According to DFT-r2SCAN, ZrNiPt in Cmcm has a unit cell volume of 187.9 Å³ and a number of formula units Z of 4. At the DFT-r2SCAN level, Hf16C5N3 in R-3m, rhombohedral shows a cell volume (hexagonal axes) of 1154 Å³ and a number of formula units Z of 3. At the HSEsol level, ZrNb2Si2C5 in P3m1 shows a unit cell volume (10 atoms) of 127.3 Å³ and a volume per atom of 12.73 Å³. At the optB86b-vdW level, HfBi2H (hafnium bismuth hydride) in R3m, rhombohedral shows a cell volume (hexagonal axes) of 263.8 Å³ and a number of atoms in the cell of 12.